DFT results

r2SCAN gives CaTi2O5 in Cmcm an electron effective mass of 1.50 m_0.